DFT results

Task: estimate the r2SCAN result for CaBi7Ti6O24 in P1.
Answer: electron DOS mass mde 2.2 mₑ, conduction-band effective DOS at 300 K 8e+19 cm⁻³, energy separation to the next conduction band of the same spin 2.15 eV, energy separation to the opposite-spin conduction band minimum 2.22 eV, hole effective mass 6.4 mₑ and valence-band density-of-states effective mass 3.0 mₑ

Task: estimate the r2SCAN+rVV10 result for trigonal MgPmTlBr6 in No. 163.
Answer: electron DOS mass mde 1.2 mₑ, conduction-band effective DOS at 300 K 3.1e+19 cm⁻³, energy of the next conduction band above the lowest one 0.03 eV, hole effective mass 0.86 mₑ, valence-band density-of-states effective mass 0.81 mₑ and Nv at 300 K 1.8e+19 cm⁻³

Q: What does r2SCAN give for tetragonal PdY2SrO5 in No. 127?
A: The electron DOS mass mde is 10 mₑ, the conduction-band effective DOS at 300 K is 8.4e+20 cm⁻³, the energy of the next conduction band above the lowest one is 0.00 eV, the hole effective mass is 2.6 mₑ, the valence-band density-of-states effective mass is 3.0 mₑ and the Nv at 300 K is 1.3e+20 cm⁻³.

Task: estimate the r2SCAN+rVV10 result for rhombohedral UY3K4Te8 in No. 166.
Answer: electron DOS mass mde 0.82 mₑ, conduction-band effective DOS at 300 K 1.9e+19 cm⁻³, energy separation to the next conduction band of the same spin 0.00 eV, energy separation to the opposite-spin conduction band minimum 0.10 eV, hole effective mass 9.5 mₑ and valence-band density-of-states effective mass 4.7 mₑ

Q: What does r2SCAN+rVV10 give for monoclinic BiSrBS4 in No. 12?
A: The electron DOS mass mde is 3.2 mₑ, the conduction-band effective DOS at 300 K is 1.4e+20 cm⁻³, the energy of the next conduction band above the lowest one is 0.05 eV, the hole effective mass is 0.74 mₑ, the valence-band density-of-states effective mass is 1.0 mₑ and the Nv at 300 K is 2.7e+19 cm⁻³.

Task: estimate the r2SCAN+U result for monoclinic ZrMnO4 in No. 13.
Answer: electron DOS mass mde 4.5 mₑ, conduction-band effective DOS at 300 K 2.4e+20 cm⁻³, energy separation to the next conduction band of the same spin 0.04 eV, hole effective mass 4.3 mₑ, valence-band density-of-states effective mass 5.8 mₑ and Nv at 300 K 3.5e+20 cm⁻³

Task: estimate the r2SCAN result for orthorhombic Ti4ScBiBa4O15 in No. 65.
Answer: electron DOS mass mde 2.3 mₑ, conduction-band effective DOS at 300 K 8.7e+19 cm⁻³, energy of the next conduction band above the lowest one 0.00 eV, hole effective mass 2.1 mₑ, valence-band density-of-states effective mass 6.2 mₑ and Nv at 300 K 3.9e+20 cm⁻³

Task: estimate the r2SCAN result for monoclinic RuGdCa2O6 in No. 7.
Answer: electron DOS mass mde 3.4 mₑ, conduction-band effective DOS at 300 K 1.6e+20 cm⁻³, energy separation to the next conduction band of the same spin 0.09 eV, hole effective mass 4.7 mₑ, valence-band density-of-states effective mass 4.9 mₑ and Nv at 300 K 2.7e+20 cm⁻³

Task: estimate the r2SCAN+rVV10 result for monoclinic YCeLi2Te4 in No. 10.
Answer: electron DOS mass mde 0.79 mₑ, conduction-band effective DOS at 300 K 1.8e+19 cm⁻³, energy separation to the next conduction band of the same spin 0.02 eV, valence-band density-of-states effective mass 28 mₑ, Nv at 300 K 3.6e+21 cm⁻³ and spacing between the uppermost valence band and the next one of like spin 0.64 eV

Task: estimate the r2SCAN result for triclinic Ru2MgNa3O6 in No. 2.
Answer: electron DOS mass mde 7.8 mₑ, conduction-band effective DOS at 300 K 5.4e+20 cm⁻³, energy separation to the next conduction band of the same spin 0.31 eV, hole effective mass 29 mₑ, valence-band density-of-states effective mass 21 mₑ and Nv at 300 K 2.4e+21 cm⁻³

Task: estimate the r2SCAN+rVV10 result for trigonal ScCdAgBr6 in No. 163.
Answer: electron DOS mass mde 3.0 mₑ, conduction-band effective DOS at 300 K 1.3e+20 cm⁻³, energy of the next conduction band above the lowest one 0.00 eV, hole effective mass 1.9 mₑ, valence-band density-of-states effective mass 6.3 mₑ and Nv at 300 K 4e+20 cm⁻³

Task: estimate the r2SCAN result for tetragonal CoSr2N2 in No. 139.
Answer: electron DOS mass mde 7.8 mₑ, conduction-band effective DOS at 300 K 5.5e+20 cm⁻³, energy separation to the next conduction band of the same spin 0.87 eV, hole effective mass 1.1 mₑ, valence-band density-of-states effective mass 2.7 mₑ and Nv at 300 K 1.1e+20 cm⁻³

Q: What does r2SCAN+U+rVV10 give for trigonal SnMn2KBr8 in No. 147?
A: The electron DOS mass mde is 0.21 mₑ, the conduction-band effective DOS at 300 K is 2.5e+18 cm⁻³, the energy separation to the next conduction band of the same spin is 3.46 eV, the energy separation to the opposite-spin conduction band minimum is 2.93 eV, the hole effective mass is 5.7 mₑ and the valence-band density-of-states effective mass is 8.8 mₑ.

Q: What does r2SCAN+rVV10 give for hexagonal CdBaOTe in No. 186?
A: The electron DOS mass mde is 0.22 mₑ, the conduction-band effective DOS at 300 K is 2.6e+18 cm⁻³, the energy of the next conduction band above the lowest one is 0.48 eV, the hole effective mass is 0.79 mₑ, the valence-band density-of-states effective mass is 1.6 mₑ and the Nv at 300 K is 5e+19 cm⁻³.

Q: What does r2SCAN give for monoclinic Ba2Ta6O21Se2 in No. 12?
A: The electron DOS mass mde is 2.7 mₑ, the conduction-band effective DOS at 300 K is 1.1e+20 cm⁻³, the energy of the next conduction band above the lowest one is 0.00 eV, the hole effective mass is 3.4 mₑ, the valence-band density-of-states effective mass is 4.2 mₑ and the Nv at 300 K is 2.2e+20 cm⁻³.

Task: estimate the r2SCAN result for CuRhSe2 in R-3m.
Answer: electron DOS mass mde 0.98 mₑ, conduction-band effective DOS at 300 K 2.4e+19 cm⁻³, energy of the next conduction band above the lowest one 2.04 eV, hole effective mass 1.1 mₑ, valence-band density-of-states effective mass 3.8 mₑ and Nv at 300 K 1.8e+20 cm⁻³

Task: estimate the r2SCAN+rVV10 result for rhombohedral BiLi2RbCl6 in No. 148.
Answer: electron DOS mass mde 1.6 mₑ, conduction-band effective DOS at 300 K 4.8e+19 cm⁻³, energy of the next conduction band above the lowest one 0.61 eV, hole effective mass 4.2 mₑ, valence-band density-of-states effective mass 12 mₑ and Nv at 300 K 1e+21 cm⁻³

Task: estimate the r2SCAN+U result for orthorhombic VMg14CaO16 in No. 47.
Answer: electron DOS mass mde 0.37 mₑ, conduction-band effective DOS at 300 K 5.6e+18 cm⁻³, energy separation to the next conduction band of the same spin 1.59 eV, hole effective mass 35 mₑ, valence-band density-of-states effective mass 19 mₑ and Nv at 300 K 2e+21 cm⁻³

Task: estimate the r2SCAN+rVV10 result for hexagonal Cd3AcP3 in No. 194.
Answer: electron DOS mass mde 1.5 mₑ, conduction-band effective DOS at 300 K 4.5e+19 cm⁻³, energy of the next conduction band above the lowest one 0.00 eV, hole effective mass 0.51 mₑ, valence-band density-of-states effective mass 0.91 mₑ and Nv at 300 K 2.2e+19 cm⁻³

Q: What does r2SCAN give for trigonal RuNaCsF6 in No. 149?
A: The electron DOS mass mde is 25 mₑ, the conduction-band effective DOS at 300 K is 3.2e+21 cm⁻³, the energy separation to the next conduction band of the same spin is 0.00 eV, the energy separation to the opposite-spin conduction band minimum is 1.84 eV, the valence-band density-of-states effective mass is 21 mₑ and the Nv at 300 K is 2.4e+21 cm⁻³.

Task: estimate the r2SCAN+rVV10 result for monoclinic SrNa4Ge2Se6 in No. 5.
Answer: electron DOS mass mde 1.2 mₑ, conduction-band effective DOS at 300 K 3.2e+19 cm⁻³, energy of the next conduction band above the lowest one 0.41 eV, hole effective mass 3.5 mₑ, valence-band density-of-states effective mass 6.4 mₑ and Nv at 300 K 4.1e+20 cm⁻³

Q: What does r2SCAN give for rhombohedral Zr4AmLa3O14 in No. 166?
A: The electron DOS mass mde is 8.3 mₑ, the conduction-band effective DOS at 300 K is 6e+20 cm⁻³, the energy separation to the next conduction band of the same spin is 1.56 eV, the energy separation to the opposite-spin conduction band minimum is 1.63 eV, the hole effective mass is 19 mₑ and the valence-band density-of-states effective mass is 13 mₑ.

Task: estimate the r2SCAN result for trigonal IrSnAlO6 in No. 163.
Answer: electron DOS mass mde 15 mₑ, conduction-band effective DOS at 300 K 1.5e+21 cm⁻³, energy separation to the next conduction band of the same spin 0.00 eV, hole effective mass 2.7 mₑ, valence-band density-of-states effective mass 9.1 mₑ and Nv at 300 K 6.9e+20 cm⁻³

Task: estimate the r2SCAN result for rhombohedral Zn2Cd2NaAs3 in No. 166.
Answer: electron DOS mass mde 0.047 mₑ, conduction-band effective DOS at 300 K 2.5e+17 cm⁻³, energy of the next conduction band above the lowest one 0.49 eV, hole effective mass 0.54 mₑ, valence-band density-of-states effective mass 1.4 mₑ and Nv at 300 K 4.3e+19 cm⁻³

Task: estimate the r2SCAN+U result for monoclinic TiLaSi2O7 in No. 5.
Answer: electron DOS mass mde 7.2 mₑ, conduction-band effective DOS at 300 K 4.9e+20 cm⁻³, energy separation to the next conduction band of the same spin 0.06 eV, energy separation to the opposite-spin conduction band minimum 0.56 eV, hole effective mass 36 mₑ and valence-band density-of-states effective mass 18 mₑ

Task: estimate the r2SCAN result for Gd3FeAlS7 in P63.
Answer: electron DOS mass mde 7.0 mₑ, conduction-band effective DOS at 300 K 4.6e+20 cm⁻³, energy separation to the next conduction band of the same spin 0.19 eV, energy separation to the opposite-spin conduction band minimum 0.00 eV, hole effective mass 4.1 mₑ and valence-band density-of-states effective mass 3.6 mₑ

Task: estimate the r2SCAN result for RbY2Cu3S5 in Cmcm.
Answer: electron DOS mass mde 0.99 mₑ, conduction-band effective DOS at 300 K 2.5e+19 cm⁻³, energy of the next conduction band above the lowest one 0.00 eV, hole effective mass 1.6 mₑ, valence-band density-of-states effective mass 2.3 mₑ and Nv at 300 K 8.6e+19 cm⁻³

Task: estimate the r2SCAN+rVV10 result for monoclinic C12H8CoN4O2 in No. 14.
Answer: electron DOS mass mde 3.3 mₑ, conduction-band effective DOS at 300 K 1.5e+20 cm⁻³, energy separation to the next conduction band of the same spin 0.00 eV, hole effective mass 30 mₑ, valence-band density-of-states effective mass 12 mₑ and Nv at 300 K 1.1e+21 cm⁻³

Q: What does r2SCAN give for monoclinic Ta4Cu2O11 in No. 15?
A: The electron DOS mass mde is 2.1 mₑ, the conduction-band effective DOS at 300 K is 7.6e+19 cm⁻³, the energy of the next conduction band above the lowest one is 0.09 eV, the hole effective mass is 1.5 mₑ, the valence-band density-of-states effective mass is 1.5 mₑ and the Nv at 300 K is 4.6e+19 cm⁻³.

Q: What does r2SCAN+rVV10 give for rhombohedral arsenic(III) acetate in No. 161?
A: The electron DOS mass mde is 14 mₑ, the conduction-band effective DOS at 300 K is 1.3e+21 cm⁻³, the energy of the next conduction band above the lowest one is 0.00 eV, the hole effective mass is 9.1 mₑ, the valence-band density-of-states effective mass is 6.8 mₑ and the Nv at 300 K is 4.5e+20 cm⁻³.

Q: What does r2SCAN give for vaterite calcium carbonate (Ama2 model)?
A: The electron DOS mass mde is 2.3 mₑ, the conduction-band effective DOS at 300 K is 8.9e+19 cm⁻³, the energy of the next conduction band above the lowest one is 0.37 eV, the hole effective mass is 3.5 mₑ, the valence-band density-of-states effective mass is 7.0 mₑ and the Nv at 300 K is 4.7e+20 cm⁻³.

Task: estimate the r2SCAN+rVV10 result for orthorhombic FeBa2Se3 in No. 62.
Answer: electron DOS mass mde 14 mₑ, conduction-band effective DOS at 300 K 1.3e+21 cm⁻³, energy separation to the next conduction band of the same spin 0.00 eV, hole effective mass 9.2 mₑ, valence-band density-of-states effective mass 6.8 mₑ and Nv at 300 K 4.5e+20 cm⁻³